First-principles data

Task: estimate the DFT (r2SCAN) result for Ca2Pd6As [R-3m] (remark: metallic, and in good metals electrons carry most of the heat).
Answer: ratio of bulk to shear moduli (K/G) 3.54, compressional wave velocity 4.42 km s⁻¹, transverse sound velocity 2.00 km s⁻¹, vm 2.26 km s⁻¹, ΘD 256 K and κL,min 0.68 W/m·K

Q: What does DFT (r2SCAN) give for MnTaGe [P-62m]?
A: The average volume per atom is 15.0 Å³ per atom.

Task: estimate the hybrid DFT (HSE06) result for InGaAl3N5 [R3m].
Answer: theoretical band gap Eg 2.26 eV

Task: estimate the DFT (r2SCAN) result for TiZn3O5 [Pca2_1].
Answer: net magnetization 0.00 μ_B/atom

Q: What does DFT (r2SCAN) give for AgCuSrSi2 [I-4m2]?
A: The ε2 at 0.5 eV excluding the intraband (Drude) term is 18, the ε2 at 0.75 eV excluding the intraband (Drude) term is 20, the ε2 at 1 eV excluding the intraband (Drude) term is 14, the ε2 at 1.25 eV excluding the intraband (Drude) term is 11, the ε2 at 1.5 eV excluding the intraband (Drude) term is 9.6 and the ε2 at 2 eV excluding the intraband (Drude) term is 7.6.

Q: What does a learned potential give for a-SiLaOxNy (Si:La = 91:9, O:N = 94:6)?
A: The specific mass is 2.619 g/cm³, the atom density is 67.072 atoms/nm³ and the cation coordination number (average) is 4.200.

Q: What does hybrid DFT (HSE06) give for Ag6SiSO8 [I4_1/amd] (remark: doubtful: it includes the strain energy of another functional's geometry)?
A: The ΔEf is -1.03 eV atom⁻¹.

Task: estimate the DFT (PBEsol) result for Fe3Pb4O8F [P4/mmm] (under 3 GPa) (remark: doubtful).
Answer: average volume per atom 13.1 Å³ per atom

Q: What does B3PW91 give for BiPbRb [P6_3mc]?
A: The theoretical minimum direct band gap is 0.888 eV.

Q: What does r²SCAN+rVV10 give for the (001) surface of Cs2Mg3SnP4 [Cm] (remark: may be polar)?
A: The γ_surf is 0.51 J/m2.

Task: estimate the DFT (PBEsol) result for AcOH [F-43m].
Answer: average volume per atom 16.6 Å³ per atom

Task: estimate the hybrid DFT (HSE06) result for BaSrCdAs2 [Cmc21].
Answer: theoretical minimum direct band gap 1.25 eV and theoretical band gap including spin-orbit coupling 1.20 eV

Q: What does r²SCAN+rVV10 give for Ce4GePo3 [I4/mmm]?
A: The principal EFG component Vzz at the Ge site is -4.79 ×10²¹ V/m², the EFG asymmetry parameter η at the Ge site is 0.00, the modulus of the germanium nuclear quadrupole coupling e²Qq/h is 22.7 MHz and the maximum germanium nuclear quadrupole resonance (NQR) frequency is 3.78 MHz.

Task: estimate the DFT (r2SCAN) result for TaRhPt [Imm2].
Answer: EPC constant λ 0.602 and 300 K electron mean free path 5.976 nm

Task: estimate the r²SCAN + spin-orbit coupling result for holes in GaCd2AgSe4 [I-42m] (remark: The undoped crystal's own electrons and holes change the coefficient by 10 μV/K or more up to 10¹⁸ per cm³ at 900 K, and the second set's often at heavier doping and lower temperature too. Those values hang on the gap, and on giving electrons and holes the same relaxation time. r2SCAN usually makes a gap too narrow. HSE06 gives these bands a gap of 1.39 eV).
Answer: Seebeck coefficient at 300 K and a carrier concentration of 1e+18 cm⁻³ 476 uV/K, Seebeck coefficient at 300 K and a carrier concentration of 1e+19 cm⁻³ 287 uV/K, Seebeck coefficient at 300 K and a carrier concentration of 1e+20 cm⁻³ 141 uV/K and Seebeck coefficient at 300 K and a carrier concentration of 1e+21 cm⁻³ 63 uV/K

Task: estimate the r²SCAN+rVV10 result for AuCsPSeS2 [C2/m] (at a temperature of 300 K).
Answer: lattice thermal conductivity κL in the a direction 0.96 W/m·K, κL,b 0.86 W/m·K and lattice part of the thermal conductivity along c 1.9 W/m·K